* BaGa2Po4 (I422): r²SCAN+rVV10 shifted to the HSE06 gap theoretical onset energy in excess of the band gap E_g 1.37 eV, photon energy hν at the 10 per micron onset of direct absorption 1.97 eV, α_direct at λ = 589 nm 21 per μm, limiting efficiency of a 0.5-micrometre-thick solar cell based on the direct absorption spectrum 2.6 %
* Sc2GaC (R3m): GGA-PBEsol direction-averaged resistivity scaling figure of merit (ρ_0λ) 22.48 10⁻¹⁶ Ω m², ρλ perpendicular to the c-axis 18.39 10⁻¹⁶ Ω m², ρλ along the c-axis 40.50 10⁻¹⁶ Ω m², Poisson's ratio (Hill) 0.305, v_L (polycrystal) 5.862 km/s, isotropic aggregate V_S 3.105 km/s
* Sr2NiIrIn4 (Amm2): r²SCAN total DOS at the Fermi energy calculated with SOC 0.48 per eV per atom
* Cs3In2P3 (P21/m): r²SCAN+rVV10 V_zz(In) -10.6 ×10²¹ V/m², EFG asymmetry parameter η at the In site 0.75, magnitude of the In quadrupole coupling constant 198 MHz, maximum indium nuclear quadrupole resonance (NQR) frequency 31.5 MHz
* clinopyroxene ZnSiO3, point defect H_i: DD-RSH-CAM (+1/-1) charge transition level above the VBM 6.11 eV, (+1/-1) charge transition level below the CBM 1.71 eV
* BiPS4 (Ibca), point defect S_i: r²SCAN+rVV10 with HSE06 band edges ZPL position for electron capture by a center of charge +1 1.40 eV, Franck-Condon shift d_FC for capture of an electron by a center of charge +1 0.42 eV, mean phonon energy ħω for electron capture at q = +1 34 meV, lower-bound Huang-Rhys factor for capture of an electron by the defect with charge +1 12.5, classical barrier for nonradiative electron capture in the +1 charge state 0.56 eV, photoluminescence peak energy for radiative recombination of a conduction-band electron with the defect in charge state +1 0.98 eV
* PuRhBi (Pnma): r²SCAN absolute value of the spin moment μ_S at the Pu site (SOC included) 4.62 μB, absolute value of the spin moment μ_S at the Rh site (SOC included) 0.21 μB
* Ba2Mg3Ag (R-3m): SevenNet-l3i5 (machine-learned potential) (remark: without LO-TO splitting) highest Γ-point phonon frequency 202 cm-1